Calculated properties

r²SCAN predicts that a dilute solid solution of copper in rhombohedral Ti₂TaW₂C₅ (R3̄m, No. 166) has a heat of solution of Cu of -0.12 eV, a heat of solution of Cu at saturation of -0.12 eV, a change of volume by one atom of Cu of -3.1 Å³ and an excess of the heat at saturation over that from the element of 0.00 eV.